## CsRb2Au3Bi2 in R-3m
DFT (r2SCAN) results
mean electron effective mass: 0.31 electron masses

## C16H14BrNO4 in P21
r2SCAN+rVV10 results
mean electron effective mass: 9.40 electron masses

## C7H3O2N2Cl in P-1
r2SCAN+rVV10 results
mean electron effective mass: 16.00 electron masses

## Al₆Se₅S in No. 156
r2SCAN+D3(BJ) results
mean electron effective mass: 0.49 electron masses

## barium pentatitanate (BaTi₅O₁₁) in No. 14
DFT (r2SCAN) results
mean electron effective mass: 3.30 electron masses

## AlPGeS in No. 156
r2SCAN+D3(BJ) results
mean electron effective mass: 0.49 electron masses

## Cs₂RbSbF₆ in No. 146
DFT (PBEsol) results
remark: doubtful: two programs disagree under PBEsol
mean electron effective mass: 1.80 electron masses

## MnScWO₆ in No. 102
r2SCAN+U results
mean electron effective mass: 42.00 electron masses

## K₂CuGeBr₅ in No. 36
r2SCAN+rVV10 results
mean electron effective mass: 0.68 electron masses

## MgFeF₄ in No. 2
r2SCAN+U results
mean electron effective mass: 28.00 electron masses

## magnesium orthovanadate (Mg₃V₂O₈) in No. 64
DFT (r2SCAN) results
mean electron effective mass: 7.60 electron masses

## CsRbSn₂Bi₂ in No. 156
r2SCAN+rVV10 results
mean electron effective mass: 0.22 electron masses